DFT results

- GaAlBNAs2 in Cm: DFT-HSE06 cell volume V (24 atoms) 377.9 Å³
- CaPbTeBr2 in P2/m: r²SCAN+rVV10 cell volume V 336.9 Å³, number of atoms in the cell 10
- CaCuH3 in Pm-3m: DFT-PBE cell volume V 47.39 Å³, number of atoms in the cell 5
- TiSn3S8 in R-3m: DFT-r2SCAN cell volume V (hexagonal axes) 822.9 Å³, number of formula units Z 3
- ZnIn2Se4 in R3m: r²SCAN+D3(BJ) cell volume V (hexagonal axes, Z = 3) 547.6 Å³, volume per atom 26.08 Å³
- Ca4Cd5O8(OH)F in P-3m1: HSE06+D3 cell volume V (Z = 2) 499.6 Å³
- Ba₆Sc₃AlO₁₂ in Amm2: rigid-ion Morse (force field) cell volume V (44 atoms) 720.1 Å³
- hexagonal YAlO₃: DFT-PBEsol cell volume V 116.7 Å³, number of atoms in the cell 10